Calculated properties

| Crystal | Symmetry | System | experiment | Method | Remark | Result |
|---|---|---|---|---|---|---|
| Nb3Mn5Co3Zn | P3m1, no. 156 | - | - | r²SCAN | doubtful | DOS within ~0.4 eV of E_F 0.984 states/eV per atom; spin polarisation of the electronic states near the Fermi level -4.59 %; Hill shear modulus 56.82 GPa; Young's modulus (Voigt–Reuss–Hill average) 147.0 GPa; elastic modulus C11 208.6 GPa; elastic modulus C12 73.61 GPa |
| Ge | - | substitutional Sb dopant next to an O interstitial | - | HSE | - | binding energy E_b ((Sb_Ge-O_i)^{•} formed from Sb_Ge^{•} + O_i^{×}, energy released on pairing) 0.00 eV |
| Y4Sc2C3S3 | C2/c, no. 15 | - | - | r²SCAN | - | Bader partial charge averaged over Y sites 1.88 e; Bader partial charge averaged over Sc sites 1.78 e; Bader partial charge averaged over C sites -2.25 e; Bader partial charge averaged over S sites -1.44 e |
| CdIn2SnO6 | R-3, no. 148 | - | - | GGA-PBEsol | - | softest optical mode frequency at q = 0 (negative if unstable) 84.81 1/cm |
| Ge2Se3 | P-31m, no. 162 | - | - | vdW-DF-cx | - | D_calc 4.70 g/cm³; energy relative to the most stable decomposition products 40 meV atom⁻¹ |
| InGeF3 | Cm, no. 8 | - | - | HSE | - | theoretical bandgap 3.2 eV |
| Rb2Mn3S4 | Ibam | - | - | r2SCAN+rVV10 | - | mean onsite force constant of the rubidium atoms 30 N/m; mean onsite force constant of the manganese atoms 127 N/m; mean onsite force constant of the sulfur atoms 112 N/m |
| orthorhombic CuSbS2(001)/tetragonal CdZnTe2(001) [zincblende (100)] | - | - | - | r2SCAN+rVV10 with HSE06 band edges | - | hole barrier from CuSbS2 into CdZnTe2 -0.530 eV; electron barrier from CdZnTe2 into CuSbS2 -0.420 eV |
| Ti5Nb | Cmmm | - | - | r²SCAN | - | ⟨V_Bader⟩(Ti) 16.2 Å^3; ⟨V_Bader⟩(Nb) 25.4 Å^3 |
| C8H10CoN4O6S2 | P-1, no. 2 | - | - | r2SCAN+rVV10 | - | hull distance 133 meV atom⁻¹; energy of cohesion 4.81 eV per atom; D_calc 2.11 g/cm³ |
| MgZnMnSiO6 | Cmce, no. 64 | - | - | r2SCAN+U | - | hull distance 100 meV atom⁻¹; D_calc 4.20 g/cm³ |
| SrLaMg2 | P4/mmm, no. 123 | - | - | r²SCAN | - | Fermi-level density of states 0.79 per eV per atom |
| Ra2NBr | R-3m, no. 166 | - | - | r2SCAN+rVV10 | - | ⟨V_Bader⟩(Ra) 32.0 Å^3; ⟨V_Bader⟩(N) 22.1 Å^3; ⟨V_Bader⟩(Br) 39.9 Å^3 |
| Cs2KTl3F6 | C2/m, no. 12 | - | - | r²SCAN | - | hull distance 38 meV atom⁻¹; energy of cohesion 3.49 eV per atom; D_calc 6.15 g/cm³; formation energy per atom including spin-orbit coupling -2.301 eV per atom |
| NaTlCuI3 | P21/m, no. 11 | - | - | r2SCAN+rVV10 | - | NN Cu–I separation 2.59 Å; NN Na–I separation 3.11 Å; NN Tl–I separation 3.41 Å |
| Ti5NbSb2 | P-4m2, no. 115 | - | - | r²SCAN | - | density of states at the Fermi level with spin-orbit coupling 0.63 per eV per atom |
| P63/mmc WSe2(0001) on Cmc21 Ag2GeS3(010) | - | - | - | r2SCAN+rVV10 | - | interface separation energy 0.308 J/m²; closest atomic contact across the interface 3.27 Å; potential step due to the interface dipole -0.159 eV |
| NaNbF6 | R-3 | - | - | r²SCAN | - | energy separation between the two highest valence bands 0.00 eV |
| Hf2SnGeO8 | C222, no. 21 | - | - | GGA-PBEsol | - | theoretical smallest direct gap 3.115 eV |
| trigonal Se | P3221, no. 154 | - | static permittivity 8.5 (hexagonal, 300 K) | HSE06+D3 | - | ε_s 12 |
| YFeRuP2 | I-4m2, no. 119 | - | - | r²SCAN | - | Y 4d PDOS at E_F (states/eV/Y atom) 0.42; Fe 3d PDOS at E_F (states/eV/Fe atom) 0.81; Ru 4d PDOS at E_F (states/eV/Ru atom) 0.39; P 3p PDOS at E_F (states/eV/P atom) 0.12 |
| YSc2In3Se6 | C2/m, no. 12 | H interstitial | - | r2SCAN+rVV10 with HSE06 band edges | - | (0/1-) level relative to the valence band maximum 0.00 eV; (0/1-) level's depth below the conduction band minimum 0.73 eV |
| Rb3Dy2YS6 | C2/m, no. 12 | - | - | r2SCAN+rVV10 | - | ΔE_f -2.2 eV per atom |
| YTiNbO6(0 1 1) surface | P21/c, no. 14 | - | - | r²SCAN | - | surface energy σ 1.2 J/m² |
| PbPaF6 | Fm-3m | - | - | HSE | - | highest Pa on-site moment magnitude within atom-centered spheres 0.79 μB |
| Zn0.625Mg0.375S0.9375Te0.0625/Al0.1875Ga0.8125As heterostructure grown on GaAs(110) | - | - | - | HSE06 + SOC | - | hole barrier from Zn0.625Mg0.375S0.9375Te0.0625 into Al0.1875Ga0.8125As -1.37 eV; theoretical bandgap of Zn0.625Mg0.375S0.9375Te0.0625 2.84 eV; theoretical bandgap of Al0.1875Ga0.8125As 1.53 eV |
| BaAg2In2 | C2/c, no. 15 | - | - | r²SCAN | - | reflectance at 450 nm 53 %; reflectance at 550 nm 58 %; reflectance at 633 nm 62 %; reflectance at 650 nm 62 % |
| InAl2P2Sb | I-4m2, no. 119 | - | - | CAM-B3LYP | - | theoretical smallest direct gap 4.532 eV |
| BaLaCuTe2Se | Cmcm | - | - | r2SCAN + SOC | - | hole-band spin splitting 0.00 meV; spin-splitting coefficient α_VB 0.00 eV Å; energy separation of the spin-split conduction bands 0.00 meV; spin-splitting parameter α of the conduction band 0.00 eV Å |
| Ag2Al7(11-20) surface | P-31m, no. 162 | 5.1 Å slab | - | GGA-PBEsol | - | surface energy σ 1.0 J/m² |
| La2YRhO6 | P21/c, no. 14 | - | - | r²SCAN | - | net magnetization 0.0 μ_B/atom |
| barium tetragermanate-type BaSi4O9 | P321, no. 150 | - | - | r²SCAN | - | Ba phonon band center 94 1/cm; Si phonon band center 567 1/cm; O phonon band center 549 1/cm |